Computed values

With DFT (PBE), we obtain for rhombohedral Ba6Fe3Ge5Te5 (R-3m, #166) a unit cell volume (hexagonal axes) of 1850 Å³ and a number of atoms in the cell of 57.
With DFT (PBE), we obtain for cubic Sc2PtCu (Fm-3m, #225) a unit cell volume of 282.1 Å³, a number of formula units Z of 4 and a volume per atom of 17.63 Å³.
Calculations on rhombohedral ordered In0.2Ga0.6Al0.2P (R3m, #160) with GFN1-xTB (tight binding) yield a unit cell volume (hexagonal axes) of 684.1 Å³ and a number of atoms in the cell of 30.
With DFT (PBEsol), we obtain for LiRhSn (Cmcm) a unit cell volume (12 atoms) of 204.1 Å³.